When Ca2CoSn8 (P4/mmm) is calculated with DFT-r2SCAN, the sizes of spin moments (with spin-orbit coupling, Co) is 0.54 μB. We ran r2SCAN+rVV10 on Rb3Ce2NpS6 (C2/m) and found that its sizes of spin moments (with spin-orbit coupling, Ce) is 1.00 μB, its sizes of spin moments (with spin-orbit coupling, Np) is 3.51 μB and its net spin moment (with spin-orbit coupling) is 5.86 μB per formula unit. We ran DFT-r2SCAN on Eu4Os6O19 (I23) and found that its sizes of spin moments (with spin-orbit coupling, Eu) is 6.28 μB and its sizes of spin moments (with spin-orbit coupling, Os) is 0.47 μB. When Sr2GdOsO6 (C2/m) is calculated with DFT-r2SCAN, the sizes of spin moments (with spin-orbit coupling, Gd) is 6.79 μB and the sizes of spin moments (with spin-orbit coupling, Os) is 1.33 μB. We ran DFT-r2SCAN on BaPa(PO4)2 (C2/c) and found that its sizes of spin moments (with spin-orbit coupling, Pa) is 0.76 μB. We ran r2SCAN+U on TlPu2F8 (C2/m) and found that its sizes of spin moments (with spin-orbit coupling, Pu) is 3.87 μB and its net spin moment (with spin-orbit coupling) is 8.68 μB per formula unit. We ran r2SCAN+U on BiCoRhO6 (P312) and found that its sizes of spin moments (with spin-orbit coupling, Rh) is 0.54 μB and its net spin moment (with spin-orbit coupling) is 1.30 μB per formula unit. We ran DFT-r2SCAN on Sr2Y3Sn4 (P21/c) and found that its sizes of spin moments (with spin-orbit coupling, Y) is 0.12 μB and its net spin moment (with spin-orbit coupling) is 0.94 μB per formula unit. We ran DFT-r2SCAN on MnPtGa (P-6m2) and found that its sizes of spin moments (with spin-orbit coupling, Mn) is 4.08 μB, its sizes of spin moments (with spin-orbit coupling, Pt) is 0.18 μB and its net spin moment (with spin-orbit coupling) is 4.16 μB per formula unit. When Rb2Pt3USe6 (Fmmm) is calculated with r2SCAN+rVV10, the sizes of spin moments (with spin-orbit coupling, U) is 1.78 μB and the net spin moment (with spin-orbit coupling) is 1.90 μB per formula unit. When Na3LiPu2O6 (C2/m) is calculated with DFT-r2SCAN, the sizes of spin moments (with spin-orbit coupling, Pu) is 3.38 μB. When AlNpO3 (R-3c) is calculated with r2SCAN+U, the sizes of spin moments (with spin-orbit coupling, Np) is 3.43 μB. We ran DFT-r2SCAN on Mg2PtGaO6 (R3) and found that its sizes of spin moments (with spin-orbit coupling, Pt) is 0.00 μB and its net spin moment (with spin-orbit coupling) is 0.00 μB per formula unit. We ran DFT-r2SCAN on V2IrPd5 (Amm2) and found that its sizes of spin moments (with spin-orbit coupling, Ir) is 0.16 μB. When NpSe3 (P21/m) is calculated with r2SCAN+rVV10, the sizes of spin moments (with spin-orbit coupling, Np) is 2.91 μB. We ran DFT-r2SCAN on Gd2MgTl (Fm-3m) and found that its sizes of spin moments (with spin-orbit coupling, Gd) is 7.41 μB.